First-principles data

Crystal & Symmetry & Method & Result \\
\hline
ZrAuIn2 & P4/mmm, #123 & PBEsol & unit cell volume 79.98 Å³; number of atoms in the cell 4; volume per atom 19.99 Å³ \\
TaNbMoSi6 & C222, #21 & r2SCAN & unit cell volume (36 atoms) 506.9 Å³; volume per atom 14.08 Å³ \\
Sc2InGaN4 & P2/m, #10 & PBEsol & unit cell volume 89.07 Å³; number of formula units Z 1 \\
CsCl-type MgAg & - & PW91 & unit cell volume (2 atoms) 36.73 Å³; volume per atom 18.36 Å³ \\
BaPb2Bi2 & R-3m, #166 & r2SCAN+rVV10 & unit cell volume (hexagonal axes, 15 atoms) 568.5 Å³; volume per atom 37.90 Å³ \\
Be3Zn3S4Te2 & P3m1, #156 & PET-OMat-S (machine-learned potential) & unit cell volume 240.7 Å³; number of formula units Z 1; volume per atom 20.06 Å³ \\
YSc2InN4 & P2/m, #10 & PBE & unit cell volume (8 atoms) 102.0 Å³ \\
niobium ditelluride & P63/mmc, #194 & rev-vdW-DF2 & unit cell volume (Z = 4) 313.6 Å³; volume per atom 26.14 Å³ \\
Zn2Al & Immm, #71 & r2SCAN & unit cell volume (6 atoms) 90.32 Å³ \\
Pb3SSe2 & Immm & PET-OMat-S (machine-learned potential) & unit cell volume 348.5 Å³; number of atoms in the cell 12 \\
Na2SiMoN4 & I-4, #82 & PET-OMat-S (machine-learned potential) & unit cell volume 220.4 Å³; number of atoms in the cell 16; volume per atom 13.78 Å³ \\
IrS2 & Pa-3 & PET-OMAD-S (machine-learned potential) & unit cell volume 182.5 Å³; number of atoms in the cell 12; volume per atom 15.21 Å³ \\
ZnZrO3 & R-3 & PBEsol & unit cell volume (hexagonal axes) 346.0 Å³; number of atoms in the cell 30 \\
ordered MnSi0.75Ge0.25 & R3, #146 & PBEsol & unit cell volume (hexagonal axes) 276.0 Å³; number of atoms in the cell 24 \\
Li2PuCl6 & P42/mnm, #136 & r2SCAN+U & unit cell volume 435.6 Å³; number of formula units Z 2 \\
Sb2GeS & I-42d, #122 & r2SCAN & unit cell volume (16 atoms) 466.5 Å³ \\
FeRu3 & P63/mmc, #194 & r2SCAN & unit cell volume 104.8 Å³; number of atoms in the cell 8 \\
BeCd2Te3 & P3m1, #156 & PBEsol & unit cell volume (Z = 2) 359.7 Å³ \\
Sr3Zn3BiAs2H3 & R3 & HSE06 & unit cell volume (hexagonal axes, 36 atoms) 722.8 Å³ \\
Cu2InAlO4 & P-3m1, #164 & r2SCAN+D3(BJ) & unit cell volume (8 atoms) 92.97 Å³ \\
Bi2CdO4 & R-3m & HSE06+D3 & unit cell volume (hexagonal axes, 21 atoms) 367.1 Å³ \\
CsLaSi4 & Pmmm & PET-MAD-S 1.6 (machine-learned potential) & unit cell volume 172.3 Å³; number of formula units Z 1; volume per atom 28.71 Å³ \\
HfWN2 & P-6 & r2SCAN & unit cell volume (12 atoms) 138.1 Å³ \\
InGaAlSb3 & Imm2, #44 & r2SCAN+rVV10 & unit cell volume (12 atoms) 368.0 Å³ \\